Calculated properties

La3GaGe [Pmmn] by r2SCAN meta-GGA => reflectance at 450 nm 50 %, reflectance at 550 nm 52 %, reflectance at 633 nm 51 %, reflectance at 650 nm 52 %